DFT results

At the r²SCAN level, the intermetallic ZrAg$_2$(001) surface (I4/mmm) (terminated by Ag over Zr) shows an atom-projected moment m of the Zr atoms closest to the surface of 0.39 Bohr magnetons.
According to r²SCAN, the lacunar spinel GaTi$_4$S$_8$(110) surface (terminated by S (out of TiS) over half a layer of S, Ti (out of TiS), GaTi$_2$S$_4$, TiS, 2 S, TiS and GaTi$_2$S$_4$) has an atom-projected moment m of the Ti atoms closest to the surface of 0.34 Bohr magnetons.
According to r²SCAN, the (10-10) facet of Ba$_5$Cr$_5$O$_{14}$ (barium chromium oxide) (P-3m1) (terminated by Ba$_2$CrO$_2$ over O) has an atom-projected moment m of the Cr atoms closest to the surface of 1.42 Bohr magnetons.
According to r²SCAN, the (111) surface of MgVO3 (Cmcm) (ending in O over O and MgV) has an atom-projected moment m of the V atoms closest to the surface of 0.65 Bohr magnetons.
According to r2SCAN+U, the (101) facet of β-VO(SO$_4$) (terminated by O over V) has an atom-projected moment m of the V atoms closest to the surface of 0.63 Bohr magnetons.
At the r2SCAN+U level, the (101) surface of rutile MnF2 (P42/mnm) (ending in F over Mn) shows an atom-projected moment m of the Mn atoms closest to the surface of 4.12 Bohr magnetons.
At the r²SCAN level, the L12 Fe$_3$Pt(110) surface (Pm-3m) (terminated by half a layer of Fe over FePt) shows an atom-projected moment m of the Fe atoms closest to the surface of 3.11 Bohr magnetons and an atom-projected moment m of the Pt atoms closest to the surface of 0.42 Bohr magnetons.
At the r²SCAN level, the BaAg$_2$CuV$_2$O$_8$(010) surface (P-1) (terminated by O over O, Ag and AgVO) shows an atom-projected moment m of the Cu atoms closest to the surface of 0.64 Bohr magnetons.
At the r²SCAN level, the Ba$_2$CuSi$_2$O$_7$(001) surface (P-42$_1$m) (terminated by 2 Ba over 2 O) shows an atom-projected moment m of the Cu atoms closest to the surface of 0.68 Bohr magnetons.
According to r2SCAN+U+rVV10, the (10-10) facet of Cs$_3$Cr$_2$Cl$_9$ (cesium chromium chloride) (P6$_3$/mmc) (terminated by half a layer of Cs over Cl) has an atom-projected moment m of the Cr atoms closest to the surface of 2.68 Bohr magnetons.
According to r2SCAN+U, the (210) surface of NiO (Fm-3m) (ending in NiO over NiO) has an atom-projected moment m of the Ni atoms closest to the surface of 1.59 Bohr magnetons.
According to r²SCAN, the UOSe(001) surface (P4/nmm) (terminated by Se over U) has an atom-projected moment m of the U atoms closest to the surface of 1.79 Bohr magnetons.
At the r2SCAN+U level, the (101) facet of Ba$_3$Fe$_2$O$_6$ (barium iron oxide) (I4/mmm) (terminated by FeO over O) shows an atom-projected moment m of the Fe atoms closest to the surface of 3.64 Bohr magnetons.
According to r2SCAN+rVV10, the (110) surface of IrF5 (C2/c) (ending in F over F and F) has an atom-projected moment m of the Ir atoms closest to the surface of 0.83 Bohr magnetons.
At the r2SCAN+U level, the (100) facet of NaFeMo$_2$O$_8$ (sodium iron molybdenum oxide) (C2/c) (terminated by O over MoO and O) shows an atom-projected moment m of the Fe atoms closest to the surface of 3.86 Bohr magnetons.
At the r²SCAN level, the (110) surface of EuTl3 (Pm-3m) (ending in half a plane of Tl over EuTl) shows an atom-projected moment m of the Eu atoms closest to the surface of 6.98 Bohr magnetons.
At the r²SCAN level, the intermetallic Gd$_3$Zn$_{11}$(100) surface (Immm) (terminated by Gd$_3$Zn$_{11}$ over Gd$_3$Zn$_{11}$) shows an atom-projected moment m of the Gd atoms closest to the surface of 7.27 Bohr magnetons.
At the r²SCAN level, the (20-1) facet of Cr$_2$VS$_4$ (chromium vanadium sulfide) (C2/m) (terminated by S over Cr) shows an atom-projected moment m of the Cr atoms closest to the surface of 2.57 Bohr magnetons and an atom-projected moment m of the V atoms closest to the surface of 2.15 Bohr magnetons.
At the r²SCAN level, the Ni$_5$O$_4$(AsO$_4$)$_2$(010) surface (C2/m) (terminated by Ni$_2$O$_4$ over NiO$_4$As$_2$) shows an atom-projected moment m of the Ni atoms closest to the surface of 1.56 Bohr magnetons.
According to r²SCAN, the intermetallic HfNi$_5$(110) surface (F-43m) (terminated by half a layer of Ni over HfNi$_3$) has an atom-projected moment m of the Ni atoms closest to the surface of 0.55 Bohr magnetons.
At the r²SCAN level, the (100) facet of AlCr$_4$Se$_8$ (aluminum chromium selenide) (F-43m) (terminated by 2 Se over Cr$_2$Se$_2$) shows an atom-projected moment m of the Cr atoms closest to the surface of 2.80 Bohr magnetons.
At the r2SCAN+U level, the KV(SO$_4$)$_2$(100) surface (C2/m) (terminated by O over O) shows an atom-projected moment m of the V atoms closest to the surface of 1.54 Bohr magnetons.
According to r2SCAN+U, the (011) surface of Cs2KTiF6 (Immm) (ending in half a plane of K over Cs) (remark: The ionisation energy lies outside the usual range, so it may be wrong) has an atom-projected moment m of the Ti atoms closest to the surface of 0.70 Bohr magnetons.
At the r²SCAN level, the (001) facet of Ba$_5$Ru$_2$O$_9$(O$_2$) (C2/c) (terminated by half a layer of O over Ba and O) shows an atom-projected moment m of the Ru atoms closest to the surface of 1.42 Bohr magnetons.
According to r2SCAN+U+rVV10, the (001) facet of CsFeCl$_4$ (cesium iron chloride) (Pnma) (terminated by Cl over Cl and CsCl$_2$) has an atom-projected moment m of the Fe atoms closest to the surface of 3.89 Bohr magnetons.
At the r²SCAN level, the intermetallic CoNi$_2$(013) surface (Immm) (terminated by CoNi$_2$ over CoNi$_2$) shows an atom-projected moment m of the Ni atoms closest to the surface of 0.81 Bohr magnetons and an atom-projected moment m of the Co atoms closest to the surface of 2.04 Bohr magnetons.
According to r²SCAN, the monoclinic Cr$_3$S$_4$(20-1) surface (terminated by S over Cr) has an atom-projected moment m of the Cr atoms closest to the surface of 2.70 Bohr magnetons.
According to r²SCAN, the (100) surface of LaCrAsO (P4/nmm) (ending in LaCrAsO over LaCrAsO) has an atom-projected moment m of the Cr atoms closest to the surface of 3.11 Bohr magnetons.
At the r2SCAN+U level, the double perovskite Y$_2$CoRuO$_6$(010) surface (terminated by 2 O over Y) shows an atom-projected moment m of the Co atoms closest to the surface of 2.45 Bohr magnetons and an atom-projected moment m of the Ru atoms closest to the surface of 1.04 Bohr magnetons.
At the r²SCAN level, the Ba$_4$MnGa$_2$S$_6$F$_4$(001) surface (Cmce) (terminated by half a layer of F over Ga) shows an atom-projected moment m of the Mn atoms closest to the surface of 4.37 Bohr magnetons.
According to r²SCAN, the intermetallic TiCu$_2$(100) surface (Cmcm) (terminated by Cu over Ti) has an atom-projected moment m of the Ti atoms closest to the surface of 0.65 Bohr magnetons.
According to r²SCAN, the (010) facet of MnN (manganese nitride) (Pmmn) (terminated by N over Mn) has an atom-projected moment m of the Mn atoms closest to the surface of 2.76 Bohr magnetons.